| Crystal | Symmetry | Method | 45 component of the elastic stiffness tensor in Voigt notation [GPa] | 46 component of the elastic stiffness tensor in Voigt notation [GPa] | 56 component of the elastic stiffness tensor in Voigt notation [GPa] |
|---|---|---|---|---|---|
| C20H20Cu5N6O14 | P-1 | r2SCAN+rVV10 | -1.9 | 0.1 | -5.4 |